Simulation summary

Compound	Space group	Method	Mass density [g/cm³]	Decomposition energy ΔEd (compound minus competing phases) [meV atom⁻¹]	Cohesive energy Ec [eV/atom]	Total density of states (TDOS) at EF [per eV per atom]
LaCo2As3	Cmcm	r2SCAN+rVV10	7.60	159	4.50	0.42